- cubic Sr₂ZrSnO₆ (Fm3̄m): SevenNet-l3i5 (machine-learned potential) unit-cell volume 573.0 Å³, number of atoms in the cell 40
- orthorhombic La₂In₃N₅ (Pmn2₁): r2SCAN unit-cell volume (80 atoms) 1354 Å³
- orthorhombic Zr₂TeS (Pmc2₁): r2SCAN unit-cell volume 180.7 Å³, number of formula units Z 2
- rhombohedral NaLi₂BiCl₆ (R3): AM05 unit-cell volume (hexagonal axes, Z = 3) 720.4 Å³
- trigonal GeSi₃O₈ (P3): PBEsol unit-cell volume (12 atoms) 194.7 Å³, volume per atom 16.22 Å³
- orthorhombic PtPdHgIn (Pmmm): PET-OMAD-S (machine-learned potential) unit-cell volume (4 atoms) 68.23 Å³, volume per atom 17.06 Å³
- tetragonal BaAg₂O₂ (I4₁/amd): SevenNet-0 (machine-learned potential) unit-cell volume (Z = 4) 389.7 Å³
- cubic yttrium hexaboride (Pm3̄m): LDA unit-cell volume (7 atoms) 66.17 Å³, volume per atom 9.453 Å³